DFT results

| Compound | Space group | Method | Holes' conductivity mass on HSE06's bands [mₑ] |
|---|---|---|---|
| cubic Zn3BeTe4 | P-43m, no. 215 | a thermal average over PBEsol's bands (fitted to HSE06's, with spin-orbit coupling) | 0.502 |
| B3 AlAs | - | a thermal average over PBEsol's bands (fitted to HSE06's, with spin-orbit coupling) | 0.576 |